Calculated properties

crystal  space group  lab value  functional  formation energy [eV/atom]
zinc-blende MnSe  F-43m  MnSe (Fm-3m): formation enthalpy -154.9 kJ/mol  r²SCAN+rVV10  -0.9
rhombohedral CuAs$_{2}$Cl  No. 160  -  r2SCAN  -0.4
tetragonal LiLaGeO$_{4}$  No. 82  -  r2SCAN  -2.7
antifluorite rubidium telluride  No. 225  -  PET-OMAD-S (machine-learned potential)  -1.0
K2Mn2O3  P21/c  -  r2SCAN  -1.7
orthorhombic Rb$_{2}$PtSe$_{2}$  No. 71  -  r²SCAN+rVV10  -0.9
tetragonal Mg$_{2}$Zr$_{7}$Pt  No. 99  -  r2SCAN  -0.2
BaHSeI  P63mc  -  r²SCAN+rVV10  -1.4